According to PET-MAD-S 1.6 (machine-learned potential), LiTiZnGa [Pmmm] has a conventional cell volume of 60.43 Å³ and a number of formula units Z of 1.

According to DFT-PBE, Sc3Y2N5 [#139] has a cell volume (20 atoms) of 258.1 Å³.

According to r2SCAN+rVV10, EuY2Se4 [Pnma] has a cell volume V (Z = 4) of 754.6 Å³.

According to r2SCAN+U, MgFeMo2O8 [#3] has a conventional cell volume (Z = 1) of 134.5 Å³.

According to r2SCAN+rVV10, Mg2SnSiAs4 [#82] has a unit cell volume of 403.0 Å³ and a number of formula units Z of 2.

At the HSE06+D3 level, cubic barium zirconium oxide [#221] shows a cell volume V of 71.95 Å³ and a number of formula units Z of 1.

At the DFT-r2SCAN level, CdHgS2 [#160] shows a unit cell volume (hexagonal axes) of 617.0 Å³ and a number of formula units Z of 6.

According to DFT-PBEsol, anatase (titanium(IV) oxide) has a cell volume V of 135.7 Å³ and a number of formula units Z of 4.

According to DFT-r2SCAN, Fe3Pt2Ni3 [#160] has a cell volume (hexagonal axes) of 302.7 Å³ and a number of formula units Z of 3.

According to HISS, Hf3N [#167] has a cell volume V (hexagonal axes) of 417.2 Å³ and a number of atoms in the cell of 24.

According to DFT-r2SCAN, CaYAgZn [F-43m] has a cell volume V of 378.8 Å³, a number of formula units Z of 4 and a volume per atom of 23.67 Å³.

At the DFT-HSE06 level, Mn2VO5 [#15] shows a unit cell volume of 390.4 Å³, a number of atoms in the cell of 32 and a volume per atom of 12.20 Å³.